First-principles data

monoclinic ZnMoO$_4$ [P2$_1$/c] was studied in PBEsol, where its conventional cell volume equals 624.9 Å³ and its number of atoms in the cell equals 24. hexagonal Os$_2$B$_3$ [P6$_3$/mmc] was studied in PBEsol, where its conventional cell volume equals 94.70 Å³ and its number of formula units Z equals 2. rhombohedral Ca$_2$Au$_3$Si [R-3m] was studied in MS2, where its conventional cell volume (hexagonal axes) equals 356.5 Å³, its number of formula units Z equals 3 and its volume per atom equals 19.81 Å³. cubic BeTe [F-43m] was studied in PBEsol, where its conventional cell volume (Z = 4) equals 176.5 Å³. Within r2SCAN, trigonal KNaSiF$_6$ [P312] is found to have a conventional cell volume of 135.6 Å³ and a number of formula units Z of 1. zincblende BP was studied in LDA, where its conventional cell volume (Z = 4) equals 91.03 Å³. Within r2SCAN+rVV10, cubic CoSnSi [F-43m] is found to have a conventional cell volume (12 atoms) of 189.2 Å³. monoclinic Ti$_2$GeSi$_3$ [C2] was studied in PBE, where its conventional cell volume equals 176.2 Å³, its number of formula units Z equals 2 and its volume per atom equals 14.68 Å³. rutile HfO2 [P42/mnm] was studied in MS2, where its conventional cell volume equals 74.09 Å³ and its number of formula units Z equals 2. alpha-NaS [P-62m] was studied in PET-OMAD-S+D3(BJ) (machine-learned potential), where its conventional cell volume equals 249.7 Å³, its number of atoms in the cell equals 12 and its volume per atom equals 20.81 Å³. Within LDA, zincblende GaSb is found to have a conventional cell volume of 222.1 Å³ and a number of atoms in the cell of 8. rhombohedral Ir$_4$Fe [R-3m] was studied in MACE-MPA-0 (machine-learned potential), where its conventional cell volume (hexagonal axes) equals 210.7 Å³, its number of atoms in the cell equals 15 and its volume per atom equals 14.05 Å³. Within r2SCAN+rVV10, monoclinic KP$_8$ [P2/c] is found to have a conventional cell volume of 934.2 Å³, a number of formula units Z of 4 and a volume per atom of 25.95 Å³. Within HSE06, hexagonal SrCa$_5$Se$_6$ [P-62m] is found to have a conventional cell volume of 328.1 Å³ and a number of formula units Z of 1. Within r2SCAN, tetragonal Cs$_2$NaPbBr$_2$Cl$_4$ [I4/mmm] is found to have a conventional cell volume (20 atoms) of 672.2 Å³. orthorhombic RhIrB$_2$ [Pmma] was studied in r2SCAN, where its conventional cell volume (8 atoms) equals 82.24 Å³ and its volume per atom equals 10.28 Å³. Within PET-OMat-S (machine-learned potential), Cu2Sb-type MnAlGe is found to have a conventional cell volume (6 atoms) of 89.16 Å³. YScS3 [R3c] was studied in r2SCAN, where its conventional cell volume (hexagonal axes, Z = 6) equals 692.1 Å³ and its volume per atom equals 23.07 Å³. NaBiSe2 [I41/amd] was studied in SevenNet-l3i5 (machine-learned potential), where its conventional cell volume equals 435.4 Å³, its number of atoms in the cell equals 16 and its volume per atom equals 27.21 Å³. Within r2SCAN, tetragonal CsCu$_4$Se$_3$ [P4/mmm] is found to have a conventional cell volume (8 atoms) of 168.9 Å³. rhombohedral Sb$_2$S$_3$ [R-3c] was studied in r2SCAN-L, where its conventional cell volume (hexagonal axes) equals 846.8 Å³ and its number of atoms in the cell equals 30. Within r2SCAN, hexagonal CaNiAsH$_2$ [P-6m2] is found to have a conventional cell volume (Z = 1) of 61.90 Å³. Within r2SCAN, PbN₃Br [Pnma, #62] is found to have a conventional cell volume of 381.5 Å³ and a number of atoms in the cell of 20. Within optB86b-vdW, orthorhombic CaAg [Cmcm] is found to have a conventional cell volume of 208.3 Å³ and a number of atoms in the cell of 8. monoclinic MgGeO$_2$(OH)$_2$ [P2$_1$] was studied in r2SCAN+rVV10, where its conventional cell volume equals 124.0 Å³ and its number of formula units Z equals 2. Within PET-OMat-S (machine-learned potential), CoNi3Si8 [Cmmm] is found to have a conventional cell volume (24 atoms) of 314.4 Å³. Within r2SCAN, defect chalcopyrite ZnGa$_2$S$_4$ is found to have a conventional cell volume of 293.3 Å³ and a number of formula units Z of 2. AlTi(BO3)2 [P2/c] was studied in r2SCAN+U, where its conventional cell volume equals 174.0 Å³ and its number of formula units Z equals 2. Cr3F7 [C2/c] was studied in r2SCAN+U, where its conventional cell volume equals 583.2 Å³ and its number of formula units Z equals 4. rhombohedral La$_2$Ru$_3$Ge [R-3m] was studied in r2SCAN, where its conventional cell volume (hexagonal axes, 18 atoms) equals 339.3 Å³ and its volume per atom equals 18.85 Å³. tetragonal Na$_2$Cd$_2$OTe$_2$ [I4/mmm] was studied in PBEsol, where its conventional cell volume (14 atoms) equals 323.1 Å³ and its volume per atom equals 23.08 Å³. Within HSE06, Sr3AgPd2Zn3Ga3 [Cm] is found to have a conventional cell volume of 569.2 Å³, a number of atoms in the cell of 24 and a volume per atom of 23.72 Å³.